{"formula": "tetragonal BiInMg2", "sg": "P4/mmm", "xc": "r2SCAN+rVV10", "EFG tensor eigenvalue Vzz for Mg [×10²¹ V/m²]": -0.14, "electric field gradient asymmetry η at the magnesium nucleus": 0.59, "absolute value of eQV_zz/h at the magnesium nucleus [MHz]": 0.694, "highest pure quadrupole resonance frequency of magnesium [MHz]": 0.196, "EFG tensor eigenvalue Vzz for In [×10²¹ V/m²]": -7.27, "electric field gradient asymmetry η at the indium nucleus": 0.00}
{"formula": "tetragonal CuIr2La5", "sg": "I4/mcm", "xc": "r²SCAN", "EFG tensor eigenvalue Vzz for Cu [×10²¹ V/m²]": -1.33, "electric field gradient asymmetry η at the copper nucleus": 0.00, "absolute value of eQV_zz/h at the copper nucleus [MHz]": 7.07, "highest pure quadrupole resonance frequency of copper [MHz]": 3.54}
{"formula": "monoclinic PaLa2Rb3Se6", "sg": "C2/m", "xc": "r2SCAN+rVV10", "EFG tensor eigenvalue Vzz for La [×10²¹ V/m²]": 4.14, "electric field gradient asymmetry η at the lanthanum nucleus": 0.03, "absolute value of eQV_zz/h at the lanthanum nucleus [MHz]": 20.6, "highest pure quadrupole resonance frequency of lanthanum [MHz]": 4.42}
{"formula": "tetragonal Ga3Pd4MgSr2", "sg": "P-4m2", "xc": "r²SCAN", "EFG tensor eigenvalue Vzz for Sr [×10²¹ V/m²]": 1.29, "electric field gradient asymmetry η at the strontium nucleus": 0.93, "absolute value of eQV_zz/h at the strontium nucleus [MHz]": 9.49, "highest pure quadrupole resonance frequency of strontium [MHz]": 1.46, "EFG tensor eigenvalue Vzz for Mg [×10²¹ V/m²]": 0.79, "electric field gradient asymmetry η at the magnesium nucleus": 0.00}
{"formula": "trigonal PdAgCsF6", "sg": "P312", "xc": "r²SCAN", "EFG tensor eigenvalue Vzz for Cs [×10²¹ V/m²]": -5.46, "electric field gradient asymmetry η at the cesium nucleus": 0.00, "absolute value of eQV_zz/h at the cesium nucleus [MHz]": 0.453, "highest pure quadrupole resonance frequency of cesium [MHz]": 0.097, "EFG tensor eigenvalue Vzz for Ag [×10²¹ V/m²]": 6.58, "electric field gradient asymmetry η at the silver nucleus": 0.00}
{"formula": "CsFePaN3", "sg": "P21/m", "xc": "r²SCAN", "EFG tensor eigenvalue Vzz for Cs [×10²¹ V/m²]": -14.9, "electric field gradient asymmetry η at the cesium nucleus": 0.31, "absolute value of eQV_zz/h at the cesium nucleus [MHz]": 1.23, "highest pure quadrupole resonance frequency of cesium [MHz]": 0.262, "EFG tensor eigenvalue Vzz for Fe [×10²¹ V/m²]": 5.28, "electric field gradient asymmetry η at the iron nucleus": 0.24}
{"formula": "tetragonal Al3ZnY", "sg": "I4mm", "xc": "r²SCAN", "EFG tensor eigenvalue Vzz for Y [×10²¹ V/m²]": 3.45, "electric field gradient asymmetry η at the yttrium nucleus": 0.00, "EFG tensor eigenvalue Vzz for Zn [×10²¹ V/m²]": -0.30, "electric field gradient asymmetry η at the zinc nucleus": 0.00, "absolute value of eQV_zz/h at the zinc nucleus [MHz]": 0.898, "highest pure quadrupole resonance frequency of zinc [MHz]": 0.269}
{"formula": "WPd6Pt2", "sg": "C2/m", "xc": "r²SCAN", "EFG tensor eigenvalue Vzz for W [×10²¹ V/m²]": 6.33, "electric field gradient asymmetry η at the tungsten nucleus": 0.40}
{"formula": "monoclinic BiSn2La6Te3", "sg": "C2/m", "xc": "r2SCAN+rVV10", "EFG tensor eigenvalue Vzz for Sn [×10²¹ V/m²]": 1.70, "electric field gradient asymmetry η at the tin nucleus": 0.12, "EFG tensor eigenvalue Vzz for Bi [×10²¹ V/m²]": 5.34, "electric field gradient asymmetry η at the bismuth nucleus": 0.52, "absolute value of eQV_zz/h at the bismuth nucleus [MHz]": 54.5, "highest pure quadrupole resonance frequency of bismuth [MHz]": 8.88}
{"formula": "cubic Au3BaAs3", "sg": "Pm-3n", "xc": "r2SCAN+rVV10", "EFG tensor eigenvalue Vzz for Ba [×10²¹ V/m²]": 0.00, "EFG tensor eigenvalue Vzz for As [×10²¹ V/m²]": 9.78, "electric field gradient asymmetry η at the arsenic nucleus": 0.00, "absolute value of eQV_zz/h at the arsenic nucleus [MHz]": 73.5, "highest pure quadrupole resonance frequency of arsenic [MHz]": 36.8}
{"formula": "orthorhombic CuLiRbF6", "sg": "Imma", "xc": "r²SCAN", "EFG tensor eigenvalue Vzz for Rb [×10²¹ V/m²]": -0.90, "electric field gradient asymmetry η at the rubidium nucleus": 0.60, "absolute value of eQV_zz/h at the rubidium nucleus [MHz]": 2.89, "highest pure quadrupole resonance frequency of rubidium [MHz]": 1.53, "EFG tensor eigenvalue Vzz for Li [×10²¹ V/m²]": -0.26, "electric field gradient asymmetry η at the lithium nucleus": 0.00}
{"formula": "tetragonal PtRb2I2Cl4", "sg": "I4/mmm", "xc": "r2SCAN+rVV10", "EFG tensor eigenvalue Vzz for Rb [×10²¹ V/m²]": 1.11, "electric field gradient asymmetry η at the rubidium nucleus": 0.00, "absolute value of eQV_zz/h at the rubidium nucleus [MHz]": 3.58, "highest pure quadrupole resonance frequency of rubidium [MHz]": 1.79, "EFG tensor eigenvalue Vzz for I [×10²¹ V/m²]": 83.9, "electric field gradient asymmetry η at the iodine nucleus": 0.00}